Calculated properties

C16H10AgClN2O4 (010) (No. 7), terminated by O over 2 H (out of C2H2N2), 2 C (out of C2H), ClO (out of C2H2ClO), C2H2O2, C2H2 (out of C2H2ClO), H (out of C2H), H, AgC2, 2 C, C2N2 (out of C2H2N2) and CH2, from the bulk band edges | r²SCAN+rVV10 | surface electron affinity (EA) 5.12 eV
Bi3AsTe3 (P21/m), (001) surface, ending in BiAsTe over Bi, from the bulk band edges | r²SCAN+rVV10 | surface electron affinity (EA) 4.54 eV
NpSeO5 (No. 11), 2D sheet, 1 ML | HSE06+D3(BJ) (remark: doubtful: the result may owe much to the strain of another method's geometry) | surface electron affinity (EA) 4.68 eV
Tl2HfSe3 (P21/m), (010) surface, 7.9 Å film | BLYP | surface electron affinity (EA) 3.16 eV
ordered CdS0.5Se0.5 (11-20) (No. 156), 8.4 Å thick | LDA | surface electron affinity (EA) 4.49 eV
Sr2Cu2HfS5 (20-1) (No. 12), terminated by a half-occupied layer of HfS2 over Cu, from the bulk band edges | HSE | surface electron affinity (EA) 4.96 eV
In3Al2PSb4 (Cm), (010) surface, 6.6 Å film | r²SCAN | surface electron affinity (EA) 4.58 eV
ordered GaAs0.75P0.25 (110) (No. 215), terminated by Ga2AsP over Ga2As2, from the bulk band edges | r²SCAN | surface electron affinity (EA) 3.92 eV
CuFe2InSe4 (I-42m), (112) surface, ending in 3 Se over Se, from the bulk band edges | HSE | surface electron affinity (EA) 4.64 eV
thulium sesquioxide (111) (No. 206), terminated by 3 O over 3 O and 3 O, from the bulk band edges | r²SCAN (remark: 4f levels left out) | surface electron affinity (EA) 1.77 eV
InAlAs2 (R3m), (01-18) surface, ending in InAlAs over As, from the bulk band edges | r²SCAN+rVV10 | surface electron affinity (EA) 4.00 eV
calcium tantalum oxynitride (110) (No. 26), terminated by O over Ta, O and Ca2ON, from the bulk band edges | HSE | surface electron affinity (EA) 3.19 eV
Bi4V2O11 (111) (No. 8), terminated by a half-occupied layer of O over Bi and Bi, from the bulk band edges | r²SCAN | surface electron affinity (EA) 2.88 eV
Ag2S3 (010) (No. 43), 12.3 Å thick | HSE | surface electron affinity (EA) 3.55 eV
Zn3Mn3O8 (20-1) (No. 12), terminated by Zn over Zn and O, from the bulk band edges | r²SCAN | surface electron affinity (EA) 4.73 eV
LiMgAsO4 (Pnma), (010) surface, ending in half a plane of Li over O, from the bulk band edges | HSE | surface electron affinity (EA) 2.47 eV
Ba3Zr2TiO9 (P-3m1), (10-12) surface, ending in half a plane of O over Ba3Zr2TiO3, from the bulk band edges | HSE | surface electron affinity (EA) 2.89 eV
beta-lithium metatitanate (001), terminated by a half-occupied layer of Li over 3 O, from the bulk band edges | HSE | surface electron affinity (EA) 0.25 eV
AlTaO4 (Pbcn), (001) surface, ending in 2 O over AlTa, from the bulk band edges | r²SCAN | surface electron affinity (EA) 4.21 eV
MgBeCd2Te4 (010) (No. 8), 11.0 Å thick | r²SCAN+rVV10 | surface electron affinity (EA) 3.36 eV
TlAsTe2 (R3m), (11-20) surface, 4.2 Å film | GGA-PBEsol | surface electron affinity (EA) 3.62 eV
Rb4CdBr6 (01-12) (No. 167), terminated by Br over Rb, from the bulk band edges | r²SCAN+rVV10 | surface electron affinity (EA) 3.47 eV
CaH2PbO2Br2 (010) (No. 8), 5.8 Å thick | r²SCAN+rVV10 | surface electron affinity (EA) 3.09 eV
lutetium orthothiophosphate (110) (No. 14), terminated by S over 2 S, from the bulk band edges | HSE | surface electron affinity (EA) 3.95 eV
Ag2ZnSiS4 (011) (No. 7), terminated by a half-occupied layer of Ag over S, from the bulk band edges | r²SCAN | surface electron affinity (EA) 3.89 eV
Ba4O3 (100) (No. 215), terminated by a half-occupied layer of O over 2 Ba, from the bulk band edges | r²SCAN+rVV10 | surface electron affinity (EA) 2.26 eV
ZnCrF6 (01-12) (No. 148), terminated by F over 2 F, from the bulk band edges | HSE | surface electron affinity (EA) 7.46 eV
ordered AgIn0.5Ga0.5S2 (102) (No. 82), terminated by S over Ag2InGaS3, from the bulk band edges | HSE | surface electron affinity (EA) 4.63 eV
PoHgSe2 (No. 12), 2D sheet, 1 ML | HSEsol | surface electron affinity (EA) 3.73 eV
Co2IrO6 (110) (No. 136), terminated by O (out of 3 O) over 2 O (out of 3 O) and Co4Ir2O6, from the bulk band edges | r²SCAN+U | surface electron affinity (EA) 6.56 eV
calcium metaniobate (001) (No. 12), terminated by O over Nb, O and O, from the bulk band edges | r²SCAN | surface electron affinity (EA) 2.64 eV
zinc disulfide (210) (No. 205), terminated by a half-occupied layer of Zn over S, from the bulk band edges | HSE | surface electron affinity (EA) 3.44 eV